DFT results

crystal, symmetry, system, method, remark, result
Ni₆SnMn, P4/mmm, 1/1 superlattice, LDA, -, magnetic moment 0.49 Bohr magnetons per atom
t-ZrO₂, -, vanadium atom occupying a zirconium lattice site, r2SCAN with HSE06 band edges, further charges may be stable, photoluminescence linewidth at 300 K for recombination of a valence-band hole with the defect in charge state 0 0.69 eV
SrS₃, P-42₁m, -, PET-OMat-S (machine-learned potential), -, mean atomic volume 22.9 Å3/atom
bilayer with SnS₂ on top of MoSi₂N₄, -, -, HSE06 with r2SCAN's spin-orbit shift, -, calculated band gap of MoSi₂N₄ 2.40 eV; calculated band gap of SnS₂ 2.46 eV
Mo₃WVNb, P2₁/m, -, r2SCAN, -, imaginary dielectric function ε_2 (interband only) at 0.5 eV 67; imaginary dielectric function ε_2 (interband only) at 0.75 eV 40; imaginary dielectric function ε_2 (interband only) at 1 eV 38; imaginary dielectric function ε_2 (interband only) at 1.25 eV 38; imaginary dielectric function ε_2 (interband only) at 1.5 eV 33; imaginary dielectric function ε_2 (interband only) at 2 eV 27
B2 TiRu, Pm-3m, -, PBEsol, -, bulk modulus 235 GPa
Ga₄NiV₃, Pmn2₁, -, r2SCAN, -, Ga 4p orbital occupancy per atom 2.4; occupied Ga 4p band center relative to the Fermi level -3.79 eV
YMg11Cu, C2/m, -, r2SCAN, -, Y 4d orbital occupancy per atom 2.8; occupied Y 4d band center relative to the Fermi level -1.13 eV; Cu 3d orbital occupancy per atom 9.9; occupied Cu 3d band center relative to the Fermi level -2.98 eV
Pt₃RuLa₂Si₄, P-4m2, -, r2SCAN, -, ρ × λ (worst axis) 116 ×10⁻¹⁶ Ω m²
Fm-3m Ag(110)/R-3m Bi₂Se₃(0001) stack, -, -, r2SCAN+rVV10, -, shortest distance across the interface 2.64 Å; interface dipole Δ -0.346 eV
Ba₄P₂IBr, P2/m, -, PBEsol, doubtful, electron band mass 0.45 m_e
BiSbTe₃, P2/m, "antimony vacancy defect, under the most favorable growth conditions for the defect", r2SCAN+rVV10 with HSE06 band edges, further charges may be stable, defect formation energy of the +1 charge state for E_F at the valence band edge 1.06 eV; defect formation energy of the -3 charge state for E_F at the valence band edge 1.27 eV
LaNbIr2Al, I-4m2, -, r2SCAN, -, elastic stiffness constant C11 175 GPa; elastic stiffness constant C12 136 GPa; elastic stiffness constant C13 145 GPa; elastic stiffness constant C33 201 GPa; elastic stiffness constant C44 15.7 GPa; elastic stiffness constant C66 31.8 GPa
alpha-AlCuCl₄, -, -, r2SCAN, -, phonon free energy F_ph(50 K) 35 meV per atom; phonon free energy F_ph(100 K) 30 meV per atom; phonon free energy F_ph(298 K) -25 meV per atom; phonon free energy F_ph(600 K) -165 meV per atom; phonon free energy F_ph(1000 K) -409 meV per atom
Rb₂Te₂, Pbam, -, HSE06, -, calculated band gap 1.64 eV
Na5Pr4Ge4O16F, I-4, at 300 K, r2SCAN, -, third-order force as a percentage of the second-order force for classical thermal displacements 17; percentage contribution of four-phonon processes to the scattering of heat-carrying phonons 15; coherences' conductivity κ_C as a percentage of total lattice thermal conductivity 40
VSrKCl₆, P-31c, -, r2SCAN+U+rVV10, -, formation energy relative to the convex hull 49 meV per atom; volumetric mass density 2.49 g/cm³
Ta₇AlN₈, Fm-3m, -, r2SCAN, -, bulk modulus 338 GPa
La₄Ge₂Te, I-42d, -, r2SCAN, -, net spin magnetisation including spin-orbit coupling 1.52 μB per formula unit
Rb4Pt2S2TeSe, Cm, -, PBEsol, doubtful, electron band mass 0.59 m_e
FeNi5, Amm2, -, r2SCAN, -, Fe 3d orbital occupancy per atom 6.6; occupied Fe 3d band center relative to the Fermi level -3.33 eV; Ni 3d orbital occupancy per atom 8.8; occupied Ni 3d band center relative to the Fermi level -2.38 eV
InPd₆Ta, P4/mmm, -, r2SCAN, -, imaginary dielectric function ε_2 (interband only) at 0.5 eV 11; imaginary dielectric function ε_2 (interband only) at 0.75 eV 14; imaginary dielectric function ε_2 (interband only) at 1 eV 42; imaginary dielectric function ε_2 (interband only) at 1.25 eV 43; imaginary dielectric function ε_2 (interband only) at 1.5 eV 45; imaginary dielectric function ε_2 (interband only) at 2 eV 36
SnCuLa₂, P2₁/m, -, r2SCAN, -, absolute value of the spin moment μ_S at the La site (SOC included) 0.17 μ_B; net spin magnetisation including spin-orbit coupling 0.96 μB per formula unit
amorphous HfAlTiOx (Hf:Al:Ti = 61:23:16), -, -, r2SCAN+rVV10, a learned potential made the glass, gravimetric density 7.569 g/cm³; modulus of elasticity 161.525 GPa; mean cationic coordination number ⟨CN⟩ 6.000; average bond length 2.034 Å; E_form -3.555 eV atom⁻¹
Pt₆Pd₅Fe, Cmmm, -, r2SCAN, -, log-log slope of magnetic moment versus volume 0.99; inverse volume compressibility 224 GPa
NaCaRhCl6, P-31c, -, HSE06, -, calculated direct gap E_g^dir 3.51 eV; calculated energy gap including spin-orbit interaction 3.49 eV
CuAu-I-type GaSb₀.₅As₀.₅, -, for T = 600 K, r2SCAN+rVV10, -, ω at 50% κ_ph accumulation 49 cm-1; ω at 90% κ_ph accumulation 107 cm-1
Ni2FeO4, Fd-3m, -, r2SCAN+U, -, imaginary dielectric function ε_2 (interband only) at 3 eV 2.8; imaginary dielectric function ε_2 (interband only) at 5 eV 5.2
MgSb₂F₁₂, P-1, "fluorine diffusion via vacancies, ion charge: -1, path: the easiest", r2SCAN+rVV10 on a learned potential's paths, -, E_mig 0.57 eV
cubic perovskite ZrBaO₃, -, oxygen vacancy defect, DD-RSH-CAM, further charges may be stable, charge-state transition level (+1/+2) referenced to the VBM 3.99 eV; charge-state transition level (+1/+2) under the CBM 1.83 eV; charge-state transition level (0/+1) referenced to the VBM 4.95 eV; charge-state transition level (0/+1) under the CBM 0.87 eV
IrRu₂ErB₂, Cmmm, -, r2SCAN, -, volumetric mass density 12.42 g/cm³; decomposition energy ΔE_d (compound minus competing phases) 9 meV per atom; DOS at E_F 0.51 per eV per atom
VNb3C2N2, P4/mmm, -, HSE06, -, lowest optical phonon frequency at Γ (imaginary shown as negative) -130.4 cm-1